According to r²SCAN, Na₅Ag₂F₈ in Immm, orthorhombic has a calculated density of 3.98 g/cm³ and an E_coh per atom of 3.58 eV atom⁻¹.
At the r²SCAN level, Cs2PbF4 in Pbcn shows a calculated density of 5.28 g/cm³ and an E_coh per atom of 3.85 eV atom⁻¹.
According to r²SCAN, zircon-type YAsO4 in I41/amd has a calculated density of 4.81 g/cm³, an E_hull (compound itself excluded from the hull) of -191 meV per atom and an E_coh per atom of 5.68 eV atom⁻¹. Experiment gives YAsO4 (I41/amd) a density of 4.866 g/cm³ (chernovite, single crystal, calculated from X-ray cell).
At the r²SCAN level, LaAg₃O₄ in Pm-3n, cubic shows a calculated density of 7.64 g/cm³, an E_coh per atom of 4.23 eV atom⁻¹ and an electronic density of states at the Fermi level N(EF) of 0.383 per eV per atom.